Calculated properties

Ni4RhTaO8 (Immm) by r2SCAN+U => net magnetic moment 0.00 μB/formula unit
Rb2CeThS4 (P2/m) by r2SCAN+rVV10 => net magnetic moment 0.00 μB/formula unit
Ca2FeO3Cl (P4/nmm) by DFT (LDA) (remark: other calculations of this phase find no net moment) => net magnetic moment 4.38 μB/formula unit
Fe3CoNi6 (P21/m) by DFT-r2SCAN => net magnetic moment 14.87 μB/formula unit
MnIn2 (P4/mmm) by AM05 (remark: other calculations of this phase find no net moment) => net magnetic moment 2.84 μB/formula unit
Pt5AgSn2 (P4/mmm) by DFT-r2SCAN => net magnetic moment 0.00 μB/formula unit
Ba2SrPb2O7 (Cm) by DFT-r2SCAN => net magnetic moment 0.00 μB/formula unit
Cu2GeTeS2 (Imm2) by r2SCANh => net magnetic moment 0.00 μB/formula unit
Na2VWO6 (Pnn2) by DFT-r2SCAN (remark: another spin order may be lower) => net magnetic moment 1.0 μB/formula unit
VRe2 (Fd-3m) by DFT-PBEsol (remark: another spin order may be lower) => net magnetic moment 1.06 μB/formula unit
WMoReB6 (P3m1) by DFT-r2SCAN => net magnetic moment 0.00 μB/formula unit
Ba3Sb2O6 (P-1) by DFT-r2SCAN => net magnetic moment 0.00 μB/formula unit
TlSrLaCuO5 (P4mm) by DFT-r2SCAN => net magnetic moment 0.00 μB/formula unit
MnFe6Ni7 (P4/mmm) by DFT-r2SCAN (remark: another spin order may be lower) => net magnetic moment 24.64 μB/formula unit
ReAl2 (I4/mmm) by DFT-r2SCAN => net magnetic moment 0.84 μB/formula unit
Ru2Be17 (R-3m) by DFT-r2SCAN => net magnetic moment 0.00 μB/formula unit
CrPt3 (P63/mmc) by DFT-r2SCAN (remark: other calculations of this phase find no net moment) => net magnetic moment 3.13 μB/formula unit
Y2NiRh4As3 (P-4m2) by DFT-r2SCAN => net magnetic moment 0.71 μB/formula unit
Ge2Se3 (R-3m) by r2SCAN+rVV10 => net magnetic moment 0.00 μB/formula unit
InCrO3 (R-3) by DFT-r2SCAN => net magnetic moment 3.0 μB/formula unit
K2BiNbO6 (Ima2) by DFT-r2SCAN => net magnetic moment 0.00 μB/formula unit
BeWN2 (P63mc) by DFT-r2SCAN => net magnetic moment 0.00 μB/formula unit
MgAl7 (Fm-3m) by DFT-r2SCAN => net magnetic moment 0.00 μB/formula unit
Ta2NO7 (Pm) by r2SCAN+rVV10 => net magnetic moment 0.00 μB/formula unit
Cs2PdI3Cl3 (R3m) by r2SCAN+rVV10 => net magnetic moment 0.00 μB/formula unit
Cs4AgHgO4 (C2/m) by DFT-r2SCAN => net magnetic moment 0.00 μB/formula unit
IrCoAl2 (P4/mmm) by DFT-r2SCAN => net magnetic moment 0.35 μB/formula unit
CaMgPoTe (I212121) by HSEsol => net magnetic moment 0.00 μB/formula unit
Bi2O2S (bismuth oxysulfide) (Amm2) by r2SCAN+D4 => net magnetic moment 0.00 μB/formula unit
ScInSe2 (R-3m) by vdW-DF-cx => net magnetic moment 0.00 μB/formula unit
Ti3GeO8 (P2/m) by DFT-HSE06 => net magnetic moment 0.00 μB/formula unit
LaMnAl6 (P4/mmm) by DFT-PBEsol (remark: another spin order may be lower) => net magnetic moment 2.44 μB/formula unit